Computed values

AlTe [P63/mmc] was studied in HSE, where its calculated band gap equals 1.5 eV.